First-principles data

1. ordered Cd0.75Zn0.25Te (No. 121): HSE06+D3 cell volume V (16 atoms) 509.6 Å³, volume per atom 31.85 Å³